First-principles data

DFT (PBEsol) gives Ir$_{5}$Ni in Cmmm, orthorhombic a volume per atom of 14 Å^3/atom. r2SCAN+rVV10 predicts that Cl$_{6}$Cs$_{3}$Ru in C2/m, monoclinic has a V$_{zz}$(Ru) of 18.4 ×10²¹ V/m², an asymmetry parameter of the electric field gradient at Ru of 0.02, a Ru quadrupolar coupling constant C$_{Q}$ (absolute value) of 205 MHz and a highest-frequency Ru NQR line of 61.5 MHz.